DFT-LDA run on TlMgAlI2Br4 (space group C2) finished: volume of the unit cell = 550.7 Å³, number of atoms in the cell = 18
r2SCAN meta-GGA run on CuAsSe (space group Pmn2_1, orthorhombic) finished: conventional cell volume (6 atoms) = 113.2 Å³
SG4 run on NiPd2Zn3 (space group P4/mmm) finished: unit cell volume = 78.09 Å³, number of formula units Z = 1, volume per atom = 13.01 Å³
GGA-PBEsol run on La4P2O3 (space group P-6m2) finished: volume of the conventional unit cell = 191.4 Å³, number of atoms in the cell = 9
GGA-PBE run on Ni2GeSi (space group Pmn21) finished: unit cell volume = 103.8 Å³, number of formula units Z = 2, volume per atom = 12.97 Å³
GGA-PBE run on Sc2InAlO6 (space group R3, rhombohedral) finished: cell volume (hexagonal axes, 30 atoms) = 340.5 Å³
r2SCAN+rVV10 run on CuHgPS4 (space group I-4, tetragonal) finished: volume of the unit cell (14 atoms) = 281.5 Å³, volume per atom = 20.11 Å³
r2SCAN meta-GGA run on Cd2AuAlS4 (space group I-42m, tetragonal) finished: unit cell volume = 368.5 Å³, number of formula units Z = 2